First-principles data

| compound | symmetry | system | method | remark | result |
|---|---|---|---|---|---|
| Br3La6Si7 | No. 59 | (011) slab, top layer Br, then Si | r2SCAN | - | outer atoms move out from slab middle (Br) -0.07 Å |
| Ho2Si4CN6 | P21/c | N on Si's site, site 4e at 0.5 0.52 0.25, in the growth that favours it most | r²SCAN with HSE06 band edges | further charges may be stable | formation energy with Fermi level at valence band top (charge +1) 6.32 eV; formation energy with Fermi level at valence band top (charge 0) 8.57 eV; formation energy with Fermi level at valence band top (charge -1) 11.04 eV |